When tetragonal Tl₄PbTe₃ [No. 140] is calculated with r2SCAN+rVV10, the D_calc is 9.00 g/cm³, the signed distance to the hull of all other phases (positive above) is -15 meV/atom and the atomisation energy per atom is 2.88 eV atom⁻¹. Experimentally, it has a density of 9.161 g/cm³ (tetragonal, calculated from measured lattice parameters, X-ray).
When rhombohedral RbCu₄PoS₂ [No. 166] is calculated with r²SCAN, the D_calc is 6.22 g/cm³, the signed distance to the hull of all other phases (positive above) is 105 meV/atom, the atomisation energy per atom is 3.40 eV atom⁻¹ and the DOS(EF) is 0.35 per eV per atom.
We ran r²SCAN on TlAsS3 [P21/c] and found that its D_calc is 4.61 g/cm³, its signed distance to the hull of all other phases (positive above) is 81 meV/atom and its atomisation energy per atom is 2.95 eV atom⁻¹.
We ran r2SCAN+rVV10 on tetragonal Fr₂NbOF₅ [No. 107] and found that its D_calc is 5.48 g/cm³ and its signed distance to the hull of all other phases (positive above) is -32 meV/atom.